{"formula": "thulium rhodium germanide (TmRhGe)", "sg": "Pnma, #62", "xc": "r²SCAN", "ε2^inter(3 eV)": 12, "ε2^inter(5 eV)": 7.9}